Calculated properties

formula  space group  functional  energy offset ΔE to the next same-spin valence band [eV]
CeF₇Zr  P2₁, No. 4  r2SCAN+U  0.00
SrCo3(PO4)3  Imma  r2SCAN+U  0.00
AsTe₃V₃  P6₃/m, No. 176  r²SCAN  0.00
Li₂Co(CO₃)₂·4H₂O  C2/c, No. 15  r2SCAN+U+rVV10  0.00